Within r²SCAN+U, BaY2CoO5 in Pnma is found to have a formation energy of -3.15 eV atom⁻¹.